Simulation summary

In7P2AsSb4 (R3m)
functional: r²SCAN
cell volume (hexagonal axes, 42 atoms): 1322 Å³
volume per atom: 31.47 Å³

Li7Ni2 (P-31m)
functional: BEEF-vdW
cell volume (Z = 1): 130.3 Å³
volume per atom: 14.48 Å³

CsLa2AgTe4 (P21/c)
functional: r²SCAN+rVV10
cell volume: 1218 Å³
number of formula units Z: 4

TaW2ReP4 (P-6m2)
functional: r²SCAN+SOC
cell volume (8 atoms): 117.3 Å³

CsPbI3 (Cmcm)
functional: HSE
cell volume: 953.8 Å³
number of atoms in the cell: 20

MgNiZn3 (P1)
functional: r²SCAN
cell volume: 142.2 Å³
number of atoms in the cell: 10

Ba2In2O5 (C2/m)
functional: HSE
cell volume (18 atoms): 309.8 Å³
volume per atom: 17.21 Å³

Ti4WCo3 (P4/mmm)
functional: r²SCAN+rVV10
cell volume: 108.5 Å³
number of formula units Z: 1

RuIrSi4 (R-3m)
functional: PET-OMat-S (machine-learned potential)
remark: doubtful: it relaxed to a cell whose proportions differ from the given one's by over 8%
cell volume (hexagonal axes): 279.7 Å³
number of formula units Z: 3

WNi3In2 (P4/mmm)
functional: SevenNet-0 (machine-learned potential)
remark: doubtful: it relaxed to a cell whose proportions differ from the given one's by over 8%
cell volume: 90.66 Å³
number of atoms in the cell: 6

K2LiTe2 (C2/m)
functional: r²SCAN+rVV10
cell volume: 686.0 Å³
number of formula units Z: 4

TiNb (P3m1)
functional: GGA-PBEsol
cell volume (6 atoms): 103.7 Å³
volume per atom: 17.28 Å³

SrCu2O2 (I41/amd)
functional: BEEF-vdW
cell volume (Z = 4): 311.1 Å³

B2PSb (P3m1)
functional: PET-OMAD-S (machine-learned potential)
cell volume: 58.16 Å³
number of formula units Z: 1
volume per atom: 14.54 Å³

NaLiPo (Pnma)
functional: r²SCAN+rVV10
cell volume: 313.6 Å³
number of formula units Z: 4

Ca2Cu3AgP4 (P-4m2)
functional: r²SCAN
cell volume (10 atoms): 165.9 Å³

BeCu2GeSe2S2 (C2)
functional: PET-OMAD-S (machine-learned potential)
cell volume (16 atoms): 292.5 Å³

LiBOF2 (Cmc21)
functional: GGA-PBE
cell volume (Z = 4): 223.2 Å³
volume per atom: 11.16 Å³

BiSbSTe2 (C2/m)
functional: PBE+D3(BJ)
cell volume: 590.6 Å³
number of formula units Z: 4

Ba3NiTa2O9 (P-3m1)
functional: r²SCAN
cell volume (15 atoms): 203.7 Å³
volume per atom: 13.58 Å³

V3Pt4 (Amm2)
functional: r²SCAN
cell volume (28 atoms): 405.2 Å³
volume per atom: 14.47 Å³

Cs8PdI6 (I4/mmm)
functional: r²SCAN+rVV10
cell volume: 1445 Å³
number of atoms in the cell: 30

WRuNi2 (I4/mmm)
functional: GGA-PBEsol
cell volume: 98.93 Å³
number of atoms in the cell: 8

CsYMnS3 (Cmcm)
functional: r²SCAN+rVV10
cell volume: 653.0 Å³
number of formula units Z: 4